Q: What does r2SCAN+SOC give for iron mononitride (I4/mmm)?
A: The net moment per formula unit is 0.00 μB.

Task: estimate the r2SCAN+rVV10 result for Hg3TiS2F6 (P-3m1).
Answer: net moment per formula unit 0.00 μB

Q: What does r²SCAN give for Re<sub>2</sub>B (P6<sub>3</sub>/mmc)?
A: The net moment per formula unit is 0.00 μB.

Q: What does r2SCAN+rVV10 give for Co2MnSe4 (Fd-3m)?
A: The net moment per formula unit is 0.00 μB.

Task: estimate the r²SCAN result for Cs<sub>2</sub>MgSn<sub>3</sub>O<sub>8</sub> (R-3m).
Answer: net moment per formula unit 0.00 μB

Q: What does r²SCAN give for chalcopyrite magnesium silicon arsenide?
A: The net moment per formula unit is 0.00 μB.

Q: What does r2SCAN+D4 give for BiScAlTe3 (P-3m1)?
A: The net moment per formula unit is 0.00 μB.

Q: What does HSE give for Ga<sub>3</sub>AlN<sub>4</sub> (P-43m)?
A: The net moment per formula unit is 0.00 μB.

Q: What does r²SCAN give for CrTeS (F-43m)?
A: The net moment per formula unit is 0.00 μB.

Q: What does r2SCAN+U+rVV10 give for NaMnPuCl<sub>6</sub> (P-31c)?
A: The net moment per formula unit is 0.00 μB.

Q: What does r2SCAN+rVV10 give for Th2Te5 (P42/nmc)?
A: The net moment per formula unit is 0.00 μB.

Task: estimate the optB88-vdW result for CoNi (R-3m).
Answer: net moment per formula unit 2.23 μB

Q: What does r2SCAN+rVV10 give for KNaPrTaO<sub>5</sub> (P4/nmm) (remark: 4f moments left out)?
A: The net moment per formula unit is 0.00 μB.

Task: estimate the r²SCAN result for Zr<sub>4</sub>Ir<sub>2</sub>In<sub>5</sub> (P2/m).
Answer: net moment per formula unit 0.00 μB

Q: What does r2SCAN0 give for cesium metaphosphate (P-42<sub>1</sub>c)?
A: The net moment per formula unit is 0.00 μB.

Task: estimate the r²SCAN result for YAlH<sub>6</sub> (R-3m).
Answer: net moment per formula unit 0.00 μB

Task: estimate the r²SCAN result for La4Cu2Te3 (Cmc21).
Answer: net moment per formula unit 0.00 μB

Q: What does r²SCAN give for anticotunnite sodium sulfide?
A: The net moment per formula unit is 0.00 μB.

Q: What does GGA-PBEsol give for AgRu (P4/mmm) (remark: doubtful)?
A: The net moment per formula unit is 0.19 μB.

Q: What does GGA-PBEsol give for HfZrCr4N6 (P3m1) (remark: another spin order may be lower)?
A: The net moment per formula unit is 9.31 μB.

Task: estimate the LDA result for MnCdPI (P3m1) (remark: another spin order may be lower).
Answer: net moment per formula unit 3.7 μB

Task: estimate the r2SCAN+rVV10 result for KAu<sub>3</sub>Se<sub>2</sub> (P-3m1).
Answer: net moment per formula unit 0.00 μB

Task: estimate the r2SCAN+rVV10 result for Na<sub>2</sub>In<sub>2</sub>GeSe<sub>6</sub> (Cc).
Answer: net moment per formula unit 0.00 μB

Q: What does r²SCAN give for CrNiPt<sub>2</sub> (P4/mmm)?
A: The net moment per formula unit is 3.89 μB.

Task: estimate the r²SCAN result for Fe<sub>3</sub>PdPtNi (P4mm) (remark: not the ground state).
Answer: net moment per formula unit 10.94 μB

Task: estimate the HSE result for Mn<sub>2</sub>InGa<sub>2</sub> (Cmmm) (remark: not the ground state; doubtful: it relaxed to a cell whose proportions differ from the given one's by over 8%).
Answer: net moment per formula unit 8.22 μB

Q: What does PBEsol+SOC give for Fe<sub>3</sub>Sn (Pm-3m)?
A: The net moment per formula unit is 6.56 μB.

Q: What does r²SCAN give for LaMoN<sub>3</sub> (R3c)?
A: The net moment per formula unit is 0.00 μB.

Q: What does r2SCAN+rVV10 give for Rb<sub>2</sub>K<sub>2</sub>OI<sub>2</sub> (I4/mmm)?
A: The net moment per formula unit is 0.00 μB.

Q: What does GGA-PBEsol give for copper(I) fluoride (I4/mmm)?
A: The net moment per formula unit is 0.08 μB.

Task: estimate the GGA-PBEsol result for Zr<sub>4</sub>HfCrN<sub>6</sub> (C2/m) (remark: another spin order may be lower).
Answer: net moment per formula unit 1.39 μB

Task: estimate the r2SCAN+rVV10 result for SnBiPS (Pmn2<sub>1</sub>).
Answer: net moment per formula unit 0.00 μB